Calculated properties

Task: estimate the r2SCAN with HSE06 band edges result for the S self-interstitial (S_i) in NaLuS2 in #166.
Answer: no. of unpaired electrons for defect charge +2 0.00, no. of unpaired electrons for defect charge +1 1, no. of unpaired electrons for defect charge 0 0.00 and no. of unpaired electrons for defect charge -2 0.00

Task: estimate the PBEsol result for Ge3Pb6C in #160.
Answer: min. optical phonon freq. at Γ (imag. as negative) 13.24 cm^-1